Compound & Symmetry & Theory & Remark & Result \\
\hline
Y3AgPd2Si2Ge & Amm2 & PBEsol & - & cell volume (Z = 2) 337.2 Å³; volume per atom 18.73 Å³ \\
Ca1 Ge1 Sb2 & P4/mmm & PBEsol & - & cell volume (Z = 1) 97.32 Å³ \\
Ca6 S2 Se3 & C2/m & HSE06 & - & unit cell volume (Z = 2) 591.3 Å³; volume per atom 26.88 Å³ \\
Ag1 O15 V6 & Cm & r2SCAN+U & - & volume of the unit cell 521.0 Å³; number of formula units Z 2; volume per atom 11.84 Å³ \\
Ba1 P1 & C2/m & PET-OMAD-S (machine-learned potential) & - & volume of the unit cell 237.3 Å³; number of formula units Z 4; volume per atom 29.66 Å³ \\
Bi1 F1 S1 & P63mc & PET-MAD-S 1.6 (machine-learned potential) & - & unit cell volume (6 atoms) 131.4 Å³ \\
Hf2 Se3 & R-3 & r2SCAN & - & conventional cell volume (hexagonal axes) 684.0 Å³; number of atoms in the cell 30 \\
SiGe7 & P-43m & GFN1-xTB (tight binding) & - & unit cell volume 192.2 Å³; number of formula units Z 1 \\
Hf1 O8 W1 Y2 & I-4 & r2SCAN & - & volume of the conventional unit cell (24 atoms) 297.8 Å³ \\
As3 Ga4 In3 P4 & R3m & GFN1-xTB (tight binding) & - & cell volume V (hexagonal axes, Z = 3) 1020 Å³ \\
As2 Ga4 In1 P3 & R3m & GFN1-xTB (tight binding) & - & cell volume V (hexagonal axes, 30 atoms) 702.4 Å³ \\
Fe1 La1 S3 & R3m & PBE & - & volume of the unit cell (hexagonal axes) 302.4 Å³; number of atoms in the cell 15 \\
Ag1 Al6 Cu1 Nb4 & C2/m & MACE-MPA-0 (machine-learned potential) & - & unit cell volume 384.7 Å³; number of formula units Z 2 \\
In8Te3Se2S3 & P4mm & SevenNet-0 (machine-learned potential) & - & unit cell volume (16 atoms) 437.7 Å³ \\
SiGeO4 & P-4m2 & rev-vdW-DF2 & - & volume of the unit cell 67.37 Å³; number of formula units Z 1 \\
In1 Mg1 Rh1 Zr1 & F-43m & HSEsol & - & unit cell volume 277.9 Å³; number of atoms in the cell 16; volume per atom 17.37 Å³ \\
Cs2CrI2Cl2 & Cmce & PBE & - & cell volume (Z = 4) 1135 Å³ \\
Au1 Cd6 O24 Sc1 Ti7 Zr1 & R3 & r2SCAN & - & unit cell volume (hexagonal axes, 120 atoms) 1432 Å³; volume per atom 11.93 Å³ \\
Al1 Ni3 Zn2 & Cmmm & r2SCAN & - & unit cell volume (Z = 2) 139.5 Å³; volume per atom 11.62 Å³ \\
SrFe2Sb2 & P-3m1 & MS-B86bl & - & unit-cell volume (5 atoms) 123.5 Å³ \\
Cu1 F6 Sr2 & Cmce & r2SCAN+rVV10 & - & volume of the conventional unit cell (Z = 4) 472.0 Å³; volume per atom 13.11 Å³ \\
Au1 Mo1 Ta2 & Fm-3m & r2SCAN & - & volume of the conventional unit cell (16 atoms) 274.9 Å³ \\
Cr2S3 (chromic sulfide) & R-3c & PBEsol & - & cell volume (hexagonal axes, Z = 6) 463.3 Å³ \\
Cd2 S1 Te4 Zn3 & R3m & MACE-MPA-0 (machine-learned potential) & - & cell volume V (hexagonal axes, 30 atoms) 918.3 Å³ \\
Al1 Co2 Ni1 & Fm-3m & MEAM (force field) & - & unit-cell volume (Z = 4) 179.8 Å³ \\
O1 S7 Sn4 & P1 & HISS & - & unit cell volume (Z = 1) 330.5 Å³ \\
NbW3S3Se5 & P3m1 & GFN1-xTB (tight binding) & doubtful: it relaxed to a cell whose proportions differ from the given one's by over 8% & unit cell volume 213.5 Å³; number of atoms in the cell 12 \\
LaRhHg & P-62m & r2SCAN & - & cell volume V 206.2 Å³; number of atoms in the cell 9 \\
Be1 Sb2 Si1 & I-42d & r2SCAN+rVV10 & - & cell volume V 389.1 Å³; number of formula units Z 4; volume per atom 24.32 Å³ \\
ScAlO3 & R-3 & MACE-MPA-0 (machine-learned potential) & - & unit cell volume (hexagonal axes) 297.6 Å³; number of atoms in the cell 30 \\
Co1 O6 Pt3 & Cmmm & vdW-DF2 & not the ground state & unit cell volume (Z = 2) 245.8 Å³ \\
Cl2 Fe2 O7 P2 & P-3 & r2SCAN & - & unit cell volume 288.7 Å³; number of formula units Z 1 \\